Calculated properties

[r2SCAN+rVV10] GaTaOBr₄ (space group #5): hole effective mass at 6 degrees from the crystallographic c direction = 0.37 m0, hole mass 6° off the bc-plane normal = 1.6 m0, b-axis hole mass m_h,b = 2.9 m0
[r2SCAN+rVV10] CsLi₂Br₂Cl (space group #63): hole effective mass along [001] = 2.5 m0, b-axis hole mass m_h,b = 2.7 m0, a-axis hole effective mass = 14 m0
[r2SCAN] Ba₃TiSn₂O₉ (space group #164): hole effective mass m_h* in the (001) plane = 1.9 m0, hole effective mass along [001] = 1.9 m0
[r2SCAN] SrPt₂S₄ (space group #11): hole effective mass along a direction 4° from [101] = 1.0 m0, b-axis hole mass m_h,b = 1.2 m0, hole effective mass along a direction 3° from [101̄] = 1.9 m0